Simulation summary

amorphous Hf92La8 oxide / r2SCAN+rVV10 (remark: a learned potential made the glass) / average Born effective charge of Hf: 4.98 e / average Born effective charge of La: 4.36 e / average Born effective charge of O: -2.51 e
Pt<sub>2</sub>YZn (R-3m, rhombohedral) / r²SCAN / N(E<sub>F</sub>) including spin-orbit coupling: 0.37 per eV per atom / cohesive energy E<sub>c</sub> including the spin-orbit interaction: 4.90 eV per atom
LaMg<sub>4</sub>Pt<sub>2</sub>Sr (Amm2, orthorhombic) / r²SCAN / La 5d orbital occupancy per atom: 2.6 / mean energy of the filled lanthanum 5d states measured from the Fermi level: -1.93 eV / La 4f orbital occupancy per atom: 0.2 / mean energy of the filled lanthanum 4f states measured from the Fermi level: -1.68 eV / Pt 5d orbital occupancy per atom: 9.4 / mean energy of the filled platinum 5d states measured from the Fermi level: -3.30 eV
BiCo<sub>2</sub>Se<sub>5</sub>Y (P2<sub>1</sub>/m, monoclinic) / r2SCAN+rVV10 / density ρ: 5.88 g/cm^3 / signed distance to the hull of all other phases (positive above): 81 meV/atom / cohesive energy of the solid: 4.16 eV per atom / density of states at the Fermi level: 0.09 per eV per atom